Computed values

We ran PET-OMAD-S (machine-learned potential) on an Y4InSnC2(11-20) slab [P-6m2] (3.6 Å slab) and found that its surface energy is 0.92 J/m².

When BaAl2Te4 [P4/nbm] is calculated with G0W0@r2SCAN (with r2SCAN's spin-orbit coupling added), the calculated least direct gap by G0W0 with spin-orbit coupling is 2.63 eV and the calculated excess of the least direct gap over the band gap by G0W0 with spin-orbit coupling is 0.00 eV.

We ran r2SCAN+rVV10 and r2SCAN on InSnF3 [Cm] and found that its largest longitudinal e is 0.82 C/m², its largest thickness coupling k2 is 21.9 %, its largest shear thickness coupling k2 is 50.2 %, its largest clamped film e31f is 1.79 C/m² and its largest harvesting figure is 16.8 GPa.

When matlockite-type SrClF [P4/nmm] is calculated with r2SCAN+rVV10, the shear modulus is 29 GPa and the Young's modulus is 76 GPa.

We ran AM05 on Ni2C [P-62m] (on the lattice of Ni2B) and found that its density of states within about 0.2 eV of the Fermi level is 0.423 states/eV per atom.

We ran r2SCAN shifted to the HSE06 gap on RbNbV2O8 [Pnma] and found that its onset of direct absorption at 1 per μm is 4.14 eV, its calculated onset above band gap is 0.14 eV, its onset of direct absorption at 10 per μm is 4.24 eV, its direct absorption at 589 nm is 0.00 per μm and its efficiency of an ideal solar cell 0.5 μm thick by direct absorption is 0.0 %.

We ran DFT (r2SCAN) on the (110) surface of Ag3PS4 [Pmn21] and found that its surface energy is 0.22 J/m².

We ran G0W0@r2SCAN, with spin-orbit coupling where it matters, averaged at 300 K, over all directions on Ag2AlBS4 [I-4] and found that its mean electron mass by G0W0 is 0.251 mₑ.